First-principles data

Formula	Symmetry	Functional	Orientationally averaged effective hole mass (harmonic average) [m_e]
monoclinic ordered Ba₀.₅Sr₀.₅Mg₂Sb₂	C2/m, no. 12	r2SCAN	0.258
LuInGa2O6	P-3m1	r²SCAN+rVV10	2.056